We ran HSEsol on InAg4Na19Ge8Se28 [P-1, No. 2] and found that its heat of formation is -0.81 eV/atom.

We ran GAM on PbCdMg3SeTe4 [Cm, No. 8] and found that its heat of formation is -0.43 eV/atom.